Simulation summary

[HSEsol] hcp elemental magnesium: cell volume = 45.08 Å³, number of atoms in the cell = 2
[r2SCAN] Zr3ON (R-3, #148): unit-cell volume (hexagonal axes, 30 atoms) = 432.6 Å³
[PBEsol] MgCu2SnS4 (I-4): conventional cell volume (16 atoms) = 323.7 Å³
[r2SCAN] intermetallic Pd4Au3Al (C2/m, #12): unit cell volume = 251.4 Å³, number of formula units Z = 2
[r2SCAN] sodium silver phosphide (Na2AgP) (Cmcm, #63): cell volume (16 atoms) = 343.5 Å³, volume per atom = 21.47 Å³
[vdW-DF2] NbS2 (Cm): volume of the conventional unit cell (6 atoms) = 130.0 Å³
[r²SCAN0] chalcopyrite silver indium disulfide (I-42d, #122): unit cell volume (16 atoms) = 392.0 Å³
[r2SCAN] Ba2Zn2PBiO (Cm, #8): unit cell volume (14 atoms) = 342.6 Å³
[MACE-MPA-0 (machine-learned potential)] LaYO3 (lanthanum yttriate) (P-3m1, #164): unit cell volume (10 atoms) = 151.7 Å³, volume per atom = 15.17 Å³
[r2SCAN] LiYSF2 (Amm2): cell volume = 420.3 Å³, number of atoms in the cell = 30
[r²SCAN+rVV10] lithium lead iodide (Li2PbI4) (Cmmm, #65): unit cell volume (Z = 2) = 468.0 Å³, volume per atom = 33.43 Å³
[MACE-MPA-0 (machine-learned potential)] barium cobalt silver arsenide (Ba2CoAgAs2) (Pmm2, #25): cell volume V (6 atoms) = 161.0 Å³, volume per atom = 26.83 Å³
[r2SCAN] strontium tungsten oxide (SrW2O7) (P1, #1): unit cell volume = 285.4 Å³, number of formula units Z = 2, volume per atom = 14.27 Å³
[LDA] chalcopyrite Ga2AsP: volume of the unit cell = 338.5 Å³, number of atoms in the cell = 16
[MACE-MPA-0 (machine-learned potential)] nickel tin silicide (Ni4SnSi3) (Pmm2, #25) (remark: doubtful: it relaxed to a cell whose proportions differ from the given one's by over 8%): volume of the unit cell (8 atoms) = 102.8 Å³, volume per atom = 12.85 Å³
[MACE-MPA-0 (machine-learned potential)] lanthanum lutetium aluminum oxide (La2LuAl3O9) (Cmmm, #65): cell volume V (Z = 2) = 320.5 Å³
[r2SCAN] praseodymium promethium nitride (PrPm5N6) (C2/m, #12): volume of the conventional unit cell = 403.0 Å³, number of formula units Z = 2
[PET-OMAD-S (machine-learned potential)] intermetallic Ag4Cu4Zn3Cd (Pmm2, #25): volume of the conventional unit cell = 185.2 Å³, number of formula units Z = 1
[PBEsol] TaSi2 (tantalum disilicide) (C2/m, #12): volume of the conventional unit cell = 191.0 Å³, number of formula units Z = 4
[PBEsol] intermetallic Ca2LaAg2Ga7 (R-3m, #166): cell volume V (hexagonal axes, Z = 3) = 708.2 Å³, volume per atom = 19.67 Å³
[r2SCAN] AlGa3Se4TeS (Pm): unit cell volume = 565.1 Å³, number of formula units Z = 2, volume per atom = 28.26 Å³
[SevenNet-0 (machine-learned potential)] purple plague (AuAl2) (Fm-3m): unit-cell volume = 223.0 Å³, number of formula units Z = 4, volume per atom = 18.58 Å³
[rVV10] trigonal Se (P3121): cell volume V = 80.38 Å³, number of atoms in the cell = 3, volume per atom = 26.79 Å³
[r²SCAN+rVV10] AgInGeS4 (I-4, #82): unit cell volume = 321.7 Å³, number of formula units Z = 2
[r2SCAN] lead bismuth iridium oxide (Pb2BiIrO8) (Cmmm, #65): volume of the unit cell = 330.5 Å³, number of formula units Z = 2
[r²SCAN+rVV10] YHg3 (P63/mmc): unit-cell volume (8 atoms) = 182.8 Å³
[PBE] intermetallic Hf2Pd2In (P42/mnm, #136): cell volume = 385.6 Å³, number of atoms in the cell = 20, volume per atom = 19.28 Å³
[r2SCAN] scandium zirconium oxide (Sc3ZrO) (P63/mmc, #194): cell volume V = 195.1 Å³, number of atoms in the cell = 10
[PBEsol] tantalum vanadium carbide (Ta2V4C3) (P3m1, #156): volume of the conventional unit cell (9 atoms) = 105.0 Å³, volume per atom = 11.67 Å³
[PBEsol] strontium bismuth tantalum oxide (Sr2BiTaO6) (Amm2, #38): volume of the unit cell (20 atoms) = 328.0 Å³
[PBE+D3(BJ)] Re2S3Se (P3m1, #156): unit cell volume = 104.4 Å³, number of formula units Z = 1
[r2SCAN] CmAsO3 (P21/m): unit-cell volume = 133.9 Å³, number of atoms in the cell = 10